Simulation summary

formula	symmetry	case	functional	remark	result
monoclinic ErO(OH)	P2<sub>1</sub>/m	-	r²SCAN	-	phonon free energy at 50 K 119 meV per atom; phonon free energy at 100 K 118 meV per atom; phonon free energy at 200 K 109 meV per atom; phonon free energy at 298 K 94 meV per atom; phonon free energy at 600 K 14 meV per atom; phonon free energy at 1000 K -142 meV per atom
Ca2CrTaO6	C2/m	-	r²SCAN+U	-	ΔH<sub>f</sub> -3.19 eV/atom
cubic hafnium phosphide (Hf<sub>4</sub>P)	Pm-3m	-	MACE-MPA-0 (machine-learned potential)	-	longitudinal sound speed in the polycrystalline material 4.388 km s⁻¹; aggregate shear-wave velocity V<sub>S</sub> 2.238 km s⁻¹; Debye temperature Θ<sub>D</sub> from the average sound velocity 265.9 K
monoclinic SrGe<sub>2</sub>VO<sub>7</sub>	C2	-	r²SCAN+U	-	magnetic Curie temperature 9.9 K; magnetic transition temperature from mean-field theory (MFT) 14 K; Curie–Weiss θ 14 K; energy width of the spin-wave spectrum 13 meV; D<sub>sw</sub> 31 meV Å²; magnetic exchange stiffness (A<sub>ex</sub>) 0.09 pJ/m
Gd2W3O12	C2/c	at 600 K	r²SCAN	-	lattice heat conductivity 1.3 W/m·K; k<sub>L</sub> (no isotope scattering) 1.3 W/m·K; lattice thermal conductivity at a crystallite size of 100 nm 1.2 W/m·K; lattice thermal diffusivity 0.48 mm²/s; C<sub>V</sub>/V 2.72 MJ/(m³ K); anharmonic linewidth/frequency (heat-capacity-weighted, %) 5.7
monoclinic intermetallic Ca<sub>6</sub>Mg<sub>3</sub>Al	P2<sub>1</sub>/m	-	r²SCAN	-	mean atoms-in-molecules (AIM) charge on Ca 1.17 e; mean atoms-in-molecules (AIM) charge on Mg -1.48 e; mean atoms-in-molecules (AIM) charge on Al -2.55 e
monoclinic SrZrSiO<sub>5</sub>	C2/c	conduction electrons	HSE06 + spin-orbit coupling	-	Seebeck coefficient S at T = 900 K and doping concentration 1e+18 cm⁻³ -706 μV/K; Seebeck coefficient S at T = 900 K and doping concentration 1e+19 cm⁻³ -508 μV/K; Seebeck coefficient S at T = 900 K and doping concentration 1e+20 cm⁻³ -313 μV/K; Seebeck coefficient S at T = 900 K and doping concentration 1e+21 cm⁻³ -144 μV/K
fibrous red P	P-1	interstitial Cu, in the growth that favours it most	r²SCAN+rVV10 with HSE06 band edges	-	energy of formation for net charge +1 with the electron chemical potential at the VBM -0.28 eV; energy of formation for net charge 0 with the electron chemical potential at the VBM 1.88 eV; energy of formation for net charge -1 with the electron chemical potential at the VBM 3.89 eV
TlAgSe	P4/nmm	-	PBEsol	without LO-TO splitting	maximum zone-center phonon frequency (no LO-TO splitting) 145 cm⁻¹
AsTeO5	C2/c	-	r²SCAN	-	As 4s projected DOS at the Fermi level (states/eV per As atom) 0.005; As 4p projected DOS at the Fermi level (states/eV per As atom) 0.016; Te 5s projected DOS at the Fermi level (states/eV per Te atom) 0.13; Te 5p projected DOS at the Fermi level (states/eV per Te atom) 0.023; O 2p projected DOS at the Fermi level (states/eV per O atom) 0.045
trigonal cesium lithium scandium iodide (Cs<sub>2</sub>LiScI<sub>6</sub>)	P-3m1	mobile holes (h⁺)	HSE06 + spin-orbit coupling	-	Seebeck coefficient S at T = 600 K and doping concentration 1e+18 cm⁻³ 697 μV/K; Seebeck coefficient S at T = 600 K and doping concentration 1e+19 cm⁻³ 499 μV/K; Seebeck coefficient S at T = 600 K and doping concentration 1e+20 cm⁻³ 306 μV/K; Seebeck coefficient S at T = 600 K and doping concentration 1e+21 cm⁻³ 139 μV/K
hexagonal intermetallic CaZn<sub>2</sub>	P6<sub>3</sub>/mmc	-	r²SCAN	-	plasma energy ħω_p 4.69 eV; Fermi-surface rms average of v<sub>F</sub> 6.36 ×10⁵ m/s; ρλ 14.9 ×10⁻¹⁶ Ω m²; minimum plasma frequency 4.68 eV; plasma frequency along the direction where it is highest 4.70 eV; ρλ product along the best axis 14.1 ×10⁻¹⁶ Ω m²